Computed values

r2SCAN shifted to the HSE06 gap + SOC gives Fr2NaAcF6 (Fm-3m) a refractive index n (λ → ∞) of 1.54, an ion-clamped dielectric constant of 2.39, a RI at 589 nm of 1.55, an Abbe number of 77, an absorption threshold for vertical transitions at α = 1 μm⁻¹ of 7.97 eV and a theoretical absorption edge offset above E_g of 0.44 eV.

PBEsol+SOC gives Cu3V2O8 (copper(II) orthovanadate) (P-1) a magnetization M of 0.22 μ_B/atom.